Simulation summary

AgHg2BS4 (Pmn21, #31), holes by HSE06 with spin–orbit coupling → (S²σ/τ)_max at T = 300 K 9.1 ×10¹⁰ W/(m K² s), (S²σ/τ)_max at T = 600 K 23 ×10¹⁰ W/(m K² s), (S²σ/τ)_max at T = 900 K 35 ×10¹⁰ W/(m K² s)
chalcopyrite InGaP2 (I-42d, #122), phosphorus antisite on the indium site by r2SCAN with HSE06 band edges → charge-state transition level (2+/1+) referenced to the VBM 0.75 eV, charge-state transition level (2+/1+) under the CBM 1.21 eV, charge-state transition level (1+/0) referenced to the VBM 1.10 eV, charge-state transition level (1+/0) under the CBM 0.87 eV, charge-state transition level (0/1-) referenced to the VBM 1.66 eV, charge-state transition level (0/1-) under the CBM 0.30 eV
SrCu2(TeO3)2Cl2 (P21) by r2SCAN+U → mean net atomic charge of Sr from Bader analysis 1.69 e, mean net atomic charge of Cu from Bader analysis 1.20 e, mean net atomic charge of Te from Bader analysis 2.35 e, mean net atomic charge of Cl from Bader analysis -0.72 e, mean net atomic charge of O from Bader analysis -1.22 e
BaMg2In3 (Cmcm, #63) by r²SCAN → zz component of the Ba electric-field-gradient tensor in its principal axis system -4.37 ×10²¹ V/m², ηQ(Ba) 0.11, modulus of the barium nuclear quadrupole coupling e²Qq/h 24.9 MHz, highest Ba NQR frequency 12.5 MHz, zz component of the Mg electric-field-gradient tensor in its principal axis system 0.46 ×10²¹ V/m², ηQ(Mg) 0.53